First-principles data

crystal	symmetry	system	theory	Θ$_{D}$ (elastic) [K]	experimental value
HfTaC2	P4/nmm	2 + 2 superlattice	PBEsol	577.0	-
AlB2-type niobium diboride	P6/mmm, hexagonal	-	PBEsol	869.4	Debye temperature = 617 K (calorimetric, low temperature, acoustic modes only convention, low-temperature heat capacity)